Compound & Space group & System & experiment & Functional & Remark & Result \\
\hline
CdIrBr6 & C2/m & - & - & r²SCAN+rVV10 & - & ΔE to next VB (same spin) 0.12 eV \\
V2MoPt & P4/mmm & - & - & DFT (r2SCAN) & - & real part of the dielectric function at 633 nm 6.4; dielectric loss factor ε″ at 633 nm wavelength 35 \\
Ag2HgSiTeS3 & Cm & - & - & r²SCAN+rVV10 & - & modulus of elasticity in shear 15.5 GPa; elastic modulus (E) 42.1 GPa; Poisson's ratio σ 0.36; density 5.84 g/cm^3; K 49.9 GPa; elastic anisotropy (universal index) 0.90 \\
Ru2CoPt4Al & P4/mmm & on the lattice of Ru2CoPt4Cu & - & hybrid DFT (HSE06) & - & magnetization M 0.68 μB per atom \\
BaIr & P63/mmc & - & - & DFT (r2SCAN) & - & single-crystal elastic constant C11 78.2 GPa; single-crystal elastic constant C12 40.8 GPa; single-crystal elastic constant C13 35.5 GPa; single-crystal elastic constant C33 245 GPa; single-crystal elastic constant C44 9.9 GPa \\
Hf2TiSiO8 & I-4m2 & - & - & DFT (PBEsol) & - & average volume per atom 11.4 Å^3/atom \\
KLaPdO3 & C2/m & - & - & DFT (r2SCAN) & - & Pd rms displacement from equilibrium along a, ⟨u_a²⟩^(1/2), at 298 K 0.064 Å; root mean square displacement (RMSD) of Pd along the crystallographic b axis at 298 K 0.058 Å; square root of the c-axis mean-square displacement (MSD) of Pd at 298 K 0.085 Å; O rms displacement from equilibrium along a, ⟨u_a²⟩^(1/2), at 298 K 0.089 Å; root mean square displacement (RMSD) of O along the crystallographic b axis at 298 K 0.084 Å; square root of the c-axis mean-square displacement (MSD) of O at 298 K 0.112 Å \\
Ba6Ag2O & P21/c & - & - & DFT (r2SCAN) & metallic, and in good metals electrons carry most of the heat & K/G 2.35; longitudinal sound velocity 2.38 km/s; transverse sound velocity 1.24 km/s; vm 1.39 km/s; ΘD 120 K; minimum lattice thermal conductivity 0.23 W/mK \\
fluorite CdF2 & Fm-3m & at 300 K & - & DFT (r2SCAN) & - & median MFP of heat-carrying phonons 3.4 nm; median speed of heat-carrying phonons 2.8 km/s; κ-weighted median phonon relaxation time 1.5 ps \\
ordered AgBSe0.5S1.5 & C2 & (20-1) face, terminated by a half layer of Se over B, from the bulk band edges & - & DFT (r2SCAN) & - & surface EA 3.60 eV \\
Zr2TiSe6 & C2/m & - & - & r²SCAN+rVV10 & - & ΔE_hull 16 meV atom⁻¹; cohesion energy 5.14 eV per atom; density 5.30 g/cm^3 \\
MgZn6Te7 & R3m & - & - & hybrid DFT (HSE06) & doubtful: the k-mesh, or the interpolation on it, may be too coarse & calculated Eg 2.26 eV \\
TiRhSi2 & Pnma & - & - & DFT (r2SCAN) & - & σ_abs/V for a small spherical nanoparticle in water at λ = 400–700 nm 10 μm²/μm³; σ_abs/V for a small spherical nanoparticle in water at λ = 700–1350 nm 3.5 μm²/μm³ \\
MgHg3Se4 & P-43m & (210) surface, ending in Hg (out of MgHg) over half a plane of Se, half a plane of Hg and 2 Se, from the bulk band edges & - & hybrid DFT (HSE06) & - & surface EA 5.13 eV \\
Mg2Co3MnS8 & R-3m & - & - & hybrid DFT (HSE06) & - & calculated spin-resolved band gap (one channel) 1.96 eV \\
Pd6Cu3Sn & P21/m & - & - & DFT (r2SCAN) & - & Vzz at the Sn nucleus 4.23 ×10²¹ V/m²; (Vxx − Vyy)/Vzz at the Sn site 0.96 \\
Zr2GeO2 & I4/mmm & - & - & DFT (r2SCAN) & - & enthalpy of formation -2.40 eV per atom \\
CaMg5Sn6 & Immm & - & - & DFT (r2SCAN) & - & enthalpy of formation -0.18 eV per atom \\
MgThN2 & R-3m & - & - & hybrid DFT (HSE06) & - & calculated Eg 2.44 eV \\
Sc4RuTe & P21/m & - & - & DFT (r2SCAN) & - & calculated SOC-corrected band gap 0.00 eV \\
Sc2Te3 & Fddd & at 300 K & - & r²SCAN+rVV10 & - & κL along a 3.4 W/mK; lattice thermal conductivity κl in the b direction 3.7 W/mK; lattice thermal conductivity along [001] 3.4 W/mK \\
Ca2FePbO6 & I4/m & on the lattice of Sr2FePbO6 & - & hybrid DFT (HSE06) & - & magnetization M 0.40 μB per atom \\
open-framework Si (Si24) & Cmcm & - & Si (Fd-3m): zone-centre LO phonon 520 cm⁻¹ (Raman scattering) & DFT (r2SCAN) & - & frequency of the strongest IR mode 304 cm-1; band strength A of the most intense IR absorption 12.1 km/mol; sum of IR intensities 16.3 km/mol; ωLO,max 536 cm-1 \\
TiNiGe & P-6m2 & - & - & DFT (PBEsol) & - & average volume per atom 13.5 Å^3/atom \\
MoSiO2 & P3m1 & at 2 GPa & - & rev-vdW-DF2 & - & average volume per atom 11.3 Å^3/atom \\
KBiMgF6 & P-31c & - & - & DFT (r2SCAN) & - & fluorine 2p occupation number per atom 5.7; centre of gravity of the occupied F 2p states with respect to the top of the valence band -2.50 eV \\
La3Pd4Sn4 & Immm & - & - & DFT (r2SCAN) & - & N(EF) with SOC 0.63 per eV per atom \\
MgHgCd2Se4 & I-42m & - & - & r²SCAN+rVV10 & - & enthalpy of formation -0.78 eV per atom \\
Ga4SnS7 & Pc & - & band gap 3.1 eV (monoclinic) & B3LYP & - & calculated direct band gap 3.47 eV \\
Pd4InSe8 & F-43m & - & - & DFT (r2SCAN) & - & L* 75; colour parameter a* -6; b* 3; chroma (C*ab) 7 \\
wurtz-stannite AgCd2GaSe4 & Pmn21 & holes & - & HSE06 + SOC & - & maximum power factor per unit relaxation time (PF/τ) at 300 K 5.1 ×10¹⁰ W/(m K² s); maximum power factor per unit relaxation time (PF/τ) at 600 K 15 ×10¹⁰ W/(m K² s); maximum power factor per unit relaxation time (PF/τ) at 900 K 24 ×10¹⁰ W/(m K² s) \\
MoHg7As6P7 & R3 & - & - & r²SCAN+rVV10 & - & modulus of elasticity in shear 10 GPa; elastic modulus (E) 27 GPa \\